Calculated properties

Hf2ZrPtS8 (P-1) | PET-OMat-S+D3(BJ) (machine-learned potential) | cell volume V (Z = 1) 248.6 Å³
Ca2HfO4 (Pbam) | r2SCAN+rVV10 | unit cell volume 181.3 Å³ | number of formula units Z 2
PdMo6Te6 (C2) | r2SCAN+rVV10 | cell volume V (Z = 2) 641.2 Å³
Bi2Se3 (P-421c) | PBEsol | volume of the unit cell (Z = 4) 619.2 Å³
L10 VIr | PBEsol | volume of the conventional unit cell (Z = 1) 26.94 Å³ | volume per atom 13.47 Å³
Rb2SiF6 (rubidium fluorosilicate) (Fm-3m) | r2SCAN+rVV10 | volume of the unit cell 570.6 Å³ | number of formula units Z 4
Dy2Zr2O7 (Fd-3m) | r2SCAN | volume of the unit cell (Z = 8) 1150 Å³
Sn2Pb2S3Se (Pmmm) | r2SCAN+SOC | cell volume 209.7 Å³ | number of atoms in the cell 8
ordered WTiTe2.5Se1.5 (Pm) | r2SCAN+rVV10 | cell volume V (12 atoms) 297.9 Å³
Y3VO6 (R-3) | r2SCAN+U | volume of the conventional unit cell (hexagonal axes, Z = 6) 816.0 Å³
Bi3AsTe6 (R3m) | r2SCAN+rVV10 | unit-cell volume (hexagonal axes, Z = 3) 1001 Å³
HfMoO4 (P4/mmm) | r2SCAN+U | cell volume (6 atoms) 62.58 Å³ | volume per atom 10.43 Å³
Hf3SnO8 (P-4m2) | MACE-MPA-0 (machine-learned potential) | conventional cell volume (Z = 1) 136.3 Å³
Ir3Ni2GeSi4 (Amm2) | PBEsol | volume of the unit cell 275.5 Å³ | number of formula units Z 2
Y2S6O21 (P-1) | r2SCAN | cell volume V 753.4 Å³ | number of atoms in the cell 58
Ti3Fe2Ga (P4/mmm) | SevenNet-0 (machine-learned potential) | cell volume V 84.34 Å³ | number of formula units Z 1